Calculated properties

Compound & Symmetry & Method & Result \\
\hline
Ag$_7$Au$_3$In$_2$ & Cmmm, orthorhombic & r2SCAN & mean Bader basin volume (Ag) 18.5 Å³; mean Bader basin volume (Au) 21.5 Å³; mean Bader basin volume (In) 21.1 Å³ \\
RaGdCuTe3 & Cmcm & r²SCAN+rVV10 & mean Bader basin volume (Ra) 32.0 Å³; mean Bader basin volume (Gd) 18.4 Å³; mean Bader basin volume (Cu) 16.5 Å³; mean Bader basin volume (Te) 42.2 Å³ \\
BaPdSiSn$_2$ & I4mm, tetragonal & r2SCAN & mean Bader basin volume (Ba) 25.9 Å³; mean Bader basin volume (Pd) 23.6 Å³; mean Bader basin volume (Sn) 25.1 Å³; mean Bader basin volume (Si) 23.0 Å³ \\
Pt12InSb3 & Fmm2 & r2SCAN & mean Bader basin volume (Pt) 17.5 Å³; mean Bader basin volume (In) 12.9 Å³; mean Bader basin volume (Sb) 15.5 Å³ \\
BaGa2B2O7 & Cmcm & r2SCAN & mean Bader basin volume (Ba) 24.0 Å³; mean Bader basin volume (Ga) 8.4 Å³; mean Bader basin volume (B) 1.5 Å³; mean Bader basin volume (O) 15.0 Å³ \\
CaFe2As2 & I4/mmm & r2SCAN & mean Bader basin volume (Ca) 14.4 Å³; mean Bader basin volume (Fe) 12.9 Å³; mean Bader basin volume (As) 26.3 Å³ \\
InO$_{12}$Tc$_3$ & R3c, rhombohedral & r2SCAN & mean Bader basin volume (In) 11.4 Å³; mean Bader basin volume (Tc) 11.4 Å³; mean Bader basin volume (O) 18.7 Å³ \\
C14H17BF2N4 & P-1 & r²SCAN+rVV10 & mean Bader basin volume (C) 9.6 Å³; mean Bader basin volume (H) 6.4 Å³; mean Bader basin volume (B) 1.2 Å³; mean Bader basin volume (N) 12.2 Å³; mean Bader basin volume (F) 16.1 Å³ \\